First-principles data

When Pd2HgTe3 (P-3m1) is calculated with r2SCAN+rVV10, the bulk elastic modulus is 55 GPa.

When 2H-SnS2 (P-3m1) (at 4.5 GPa) is calculated with PBE+D3(BJ), the bulk elastic modulus is 68 GPa. As measured, SnS2 (berndtite, P-3m1) has a bulk modulus of 29 GPa (single crystal, linear P-V fit to 5 GPa, static compression).

We ran r2SCAN meta-GGA on Re2LuCP (Cmcm) and found that its bulk elastic modulus is 237 GPa.

When Sr2NCl (strontium nitride chloride) (R-3m) is calculated with DFT-LDA, the bulk elastic modulus is 61 GPa.

We ran MACE-MPA-0 (machine-learned potential) on CoAgCu2 (C2/m) and found that its bulk elastic modulus is 129 GPa.

When cubic rubidium sulfide is calculated with PET-OMAD-S (machine-learned potential), the bulk elastic modulus is 19 GPa.

When SnGeO4 (Cmmm) is calculated with r2SCAN meta-GGA, the bulk elastic modulus is 230 GPa.

We ran DFT (PBEsol) on Li5NaS3 (Imm2) and found that its bulk elastic modulus is 38 GPa.